First-principles data

1. Sc2Rh5ZnGe2 (P4/mbm): r2SCAN width of hyperbolic range 0.00 eV, mean interband ε2 from 800 to 2500 nm 44
2. anti-K2NiF4-type Ba4Bi2O: r²SCAN+rVV10 shear modulus 22.1 GPa, Young's modulus 55.4 GPa
3. I4/mmm Sm2O2Te(101) on P63/mmc MoTe2(0001): r²SCAN+rVV10 work of separation 0.474 J/m², shortest distance across 3.32 Å, interface dipole -1.03 eV
4. CrGeS3 (R-3): r²SCAN+rVV10 nearest neighbours (Ge–S) 2.23 Å, nearest neighbours (Cr–S) 2.45 Å
5. aluminum silicon magnesium oxide glass (Si/(Al+Si+Mg) = 0.31, Mg/(Al+Si+Mg) = 0.13): a learned potential density 2.656 g/cm³, number density 79.048 atoms/nm³, mean coordination of the cations 4.287
6. Cs4KLiGa2F12 (R-3m): r2SCAN theoretical Kane energy of the transition across the least direct gap 0.00 eV
7. Cu2PF (P-1): r²SCAN+rVV10 density 5.58 g/cm³, energy above competing phases 98 meV/atom, cohesive energy 3.99 eV/atom, states at Fermi level 0.25 per eV per atom
8. SrLaPdGe2 (C2/m): r2SCAN unscreened plasma energy of free electrons 2.43 eV, least unscreened plasma energy over polarisations 1.82 eV, lowest plasmon 12.80 eV, sunlight absorbed by an opaque piece 54 %, daylight through a 10 nm film 34 %, width of hyperbolic range 0.00 eV